First-principles data

Within DFT (r2SCAN), Ac2NTe (P4/nmm) is found to have a net magnetic moment μ of 0.0 μB/atom. intermetallic Ca3NiAg (P21/m) was studied in DFT (r2SCAN), where its net magnetic moment μ equals 0.0 μB/atom.